First-principles data

* Cs₂Te (dicesium telluride) (#225): MS0 unit cell volume (12 atoms) 727.3 Å³, volume per atom 60.61 Å³